We ran PBE+D3(BJ) on VMoS4 (P-6m2, no. 187) and found that its volume of the conventional unit cell is 101.2 Å³ and its number of atoms in the cell is 6.